Computed values

Pd8SiAs2 in C2/m by r²SCAN -> n(Pd 4d) per atom summed over filled states 9.3, normalized first moment of the occupied Pd 4d projected density of states about EF -3.14 eV, n(Si 3p) per atom summed over filled states 2.7, normalized first moment of the occupied Si 3p projected density of states about EF -4.34 eV, n(As 4s) per atom summed over filled states 1.6, normalized first moment of the occupied As 4s projected density of states about EF -12.14 eV
C3H5N7O5 in P21 by r²SCAN+rVV10 -> theoretical Eg^dir 3.44 eV
YMo2SiC in Cmcm by r²SCAN -> mean interband ε″ (800–2500 nm) 37
CaMgZn2Al in I-4m2, under biaxial strain of +1.5% in the (001) plane, other dimensions fixed by PET-OMat-S (machine-learned potential) -> strain energy 2.819 meV atom⁻¹, average in-plane stress (tensile positive) 1.383 GPa
SbAs3Se6 in P21/m, electrons by r²SCAN + SOC (remark: The undoped crystal's own electrons and holes change the coefficient by 10 μV/K or more up to 10¹⁸ per cm³ at 600 K and up to 10¹⁹ at 900 K, and the second set's often at heavier doping and lower temperature too. Those values hang on the gap, and on giving electrons and holes the same relaxation time. r2SCAN usually makes a gap too narrow. HSE06 gives these bands a gap of 0.91 eV) -> S at carrier concentration 1e+18 cm⁻³ and T = 900 K -252 μV/K, S at carrier concentration 1e+19 cm⁻³ and T = 900 K -327 μV/K, S at carrier concentration 1e+20 cm⁻³ and T = 900 K -168 μV/K, S at carrier concentration 1e+21 cm⁻³ and T = 900 K -60 μV/K
Sc3Co4Ga2 in C2/m by r²SCAN -> Sc 3d contribution to N(EF) in states per eV per Sc atom 0.65, Co 3d contribution to N(EF) in states per eV per Co atom 0.64, Ga 4s contribution to N(EF) in states per eV per Ga atom 0.018, Ga 4p contribution to N(EF) in states per eV per Ga atom 0.34
stranskiite (CuZn2(AsO4)2) by r²SCAN and HSE06 -> ε_inf 3.33, lattice contribution to the static dielectric constant 4.79, real part of the refractive index 1.82, n_max − n_min 0.104, electronic zero-frequency reflectivity R(0) 0.085, electronic contribution to the polarizability 16.2 Å³ per formula unit; vs experiment: refractive index = 1.874 (stranskiite, at 589 nm, greatest principal value)
YPt6B2 in P6/mmm by GGA-PBEsol -> atomic volume 16 Å³/atom
CrSiSe3 in R-3 by r²SCAN+rVV10 -> ratio of bulk modulus to shear modulus 1.67, P-wave velocity VP 3.74 km s⁻¹, vt 2.16 km s⁻¹, vm 2.40 km s⁻¹, Debye temperature θD 255 K, minimal lattice thermal conductivity (k_min) 0.57 W/m·K
HfAuAl in P-6m2 by r²SCAN -> modulus of rigidity 74.4 GPa, Young's modulus (Y) 191 GPa, Poisson's ratio σ 0.28, density 12.4 g/cm3, hydrostatic bulk modulus 144 GPa, elastic anisotropy index Aᵁ 0.12
Li4Sc3NpTe8 in R-3m by r²SCAN+rVV10 -> shortest Li–Te bond length 2.90 Å, shortest Sc–Te bond length 2.95 Å, shortest Np–Te bond length 3.09 Å
Sn2WO5 in P21/c, p-type carriers by HSE -> S at carrier concentration 1e+18 cm⁻³ and T = 300 K 687 μV/K, S at carrier concentration 1e+19 cm⁻³ and T = 300 K 488 μV/K, S at carrier concentration 1e+20 cm⁻³ and T = 300 K 291 μV/K, S at carrier concentration 1e+21 cm⁻³ and T = 300 K 101 μV/K
Na5Sc3Se4 in P-3m1 by r²SCAN -> modulus of rigidity 10 GPa, Young's modulus (Y) 26 GPa
Si5Ge6C in P3m1, +1.5% uniaxial deformation along [0001] by r²SCAN -> atomic volume 20 Å³/atom
Pt2TaGa in P63/mmc by r²SCAN -> n(Ga 4p) per atom summed over filled states 2.5, normalized first moment of the occupied Ga 4p projected density of states about EF -4.64 eV
Li7TaO6 in R3, Mg dopant on a Li site, Wyck. 3a, frac. coords. 0 0 0 by HSE (remark: further charges may be stable) -> transition level ε(0/1+) measured from the VBM 5.37 eV, donor ionization energy (0/1+) 0.73 eV
C7H5I2O2Re in C2/m by r²SCAN+rVV10 -> energy separation ΔE to the next valence band 0.04 eV
La5NiZn4 in P4/mmm by r²SCAN -> ε2 at 0.5 eV excluding the intraband (Drude) term 56, ε2 at 0.75 eV excluding the intraband (Drude) term 47, ε2 at 1 eV excluding the intraband (Drude) term 32, ε2 at 1.25 eV excluding the intraband (Drude) term 25, ε2 at 1.5 eV excluding the intraband (Drude) term 25, ε2 at 2 eV excluding the intraband (Drude) term 20
OsOBr2 in Immm by r²SCAN+rVV10 -> enthalpy of formation -0.6 eV/atom
BaSn6Te8 in P-3, Mössbauer signal from 119Sn nuclei by r²SCAN+rVV10 -> isomeric shift of Sn referred to CaSnO3 or SnO2 3.27 mm/s, electric quadrupole splitting at the tin nucleus 0.20 mm/s, main component Vzz of the EFG tensor at Sn -2.31 ×10²¹ V/m², asymmetry parameter of the electric field gradient at Sn 0.46
Sc4AuC2Bi in P-6m2 by r²SCAN -> plasma frequency ωp 3.83 eV, root mean square (RMS) electron velocity on the Fermi surface 5.08 ×10⁵ m/s, ρλ 20.6 ×10⁻¹⁶ Ω m², plasma frequency along the direction where it is lowest 1.01 eV, largest intraband plasma frequency 4.64 eV, electrical resistivity times electron mean free path (ρ·λ) for transport along the best axis 14.3 ×10⁻¹⁶ Ω m²
Rb2CuCl7 in I4/mmm by HSE -> theoretical Eg^dir 1.72 eV, theoretical E_gap with SO coupling 1.70 eV
PtGa in P63/mmc by r²SCAN -> CIELAB lightness 78, CIELAB a* 2, CIELAB yellow-blue coordinate b* 2, chroma C* 3
Ca3N2 in Pbca by r²SCAN -> density 2.78 g/cm3, formation energy ΔEcp relative to the most competing phases 25 meV atom⁻¹, cohesive energy (E_coh) 4.09 eV/atom; vs experiment: Ca3N2 (γ, orthorhombic): density = 2.73 g/cm³ (theoretical (X-ray) density)
TiNbNi2Si4 in P4mm by r²SCAN + SOC -> titanium orbital moment m_orb for S ∥ c 0.003 μB, niobium orbital moment m_orb for S ∥ c 0.003 μB, nickel orbital moment m_orb for S ∥ c 0.026 μB, orbital moment μL of Ti for spins parallel to the a axis -0.003 μB
Cs4(HSeO4)(HSO4)3 in P1 by r²SCAN -> energy separation ΔE to the next valence band 0.01 eV
Fe3Rh4Zn in Pmmm by r²SCAN -> modulus of rigidity 101 GPa, Young's modulus (Y) 261 GPa, Poisson's ratio σ 0.29, density 9.99 g/cm3, hydrostatic bulk modulus 210 GPa, elastic anisotropy index Aᵁ 0.28
SmBS3 in Pna21 by r²SCAN -> shortest B–S bond length 1.80 Å, shortest Sm–S bond length 2.86 Å
Sr2Rh3AuSn4 in P-4m2 by r²SCAN -> density 8.37 g/cm3
TlBiTe2 in P63/mmc by r²SCAN+rVV10 -> density 7.95 g/cm3, formation energy ΔEcp relative to the most competing phases 10 meV atom⁻¹, cohesive energy (E_coh) 2.81 eV/atom; vs experiment: TlBiTe2 (rhombohedral, R-3m): density = 8.06 g/cm³ (experimental density)
Sc6BiP2Se3 in C2/m by r²SCAN -> product of resistivity and electron mean free path along the least favourable axis 52.2 ×10⁻¹⁶ Ω m²
amorphous FeCrZrP (atomic ratio Fe:Cr:Zr:P = 53:18:9:20) by r²SCAN (remark: a learned potential made the glass) -> density 6.727 g/cm3, formation energy -0.170 eV/atom